DFT results

alpha-V2O5 / PET-OMAD-S+D3(BJ) (machine-learned potential) / volume of the unit cell 170.0 Å³ / number of atoms in the cell 14
monoclinic CuMg4O5 (space group C2/m, #12) / r2SCAN+U / unit cell volume 374.8 Å³ / number of formula units Z 4
nitratine (NaNO3) (space group R-3c) / DFT-PBEsol / unit-cell volume (hexagonal axes, Z = 6) 372.2 Å³
tetragonal Pt4Ag (space group I4/mmm, #139) / DFT-r2SCAN / cell volume V 156.5 Å³ / number of formula units Z 2
cubic Mo6RhAg (space group Pm-3, #200) / DFT-HSE06 / conventional cell volume (8 atoms) 122.3 Å³ / volume per atom 15.28 Å³
monoclinic Cu3AlIn2O6 (space group C2/m, #12) / MACE-MPA-0 (machine-learned potential) / cell volume V 309.8 Å³ / number of formula units Z 2 / volume per atom 12.91 Å³
orthorhombic Y3Ag3Ga8 (space group Immm, #71) / DFT-r2SCAN / unit cell volume 525.8 Å³ / number of formula units Z 2
Ni2Sc2O5 (space group P-3m1) / r2SCAN+U / conventional cell volume 101.5 Å³ / number of formula units Z 1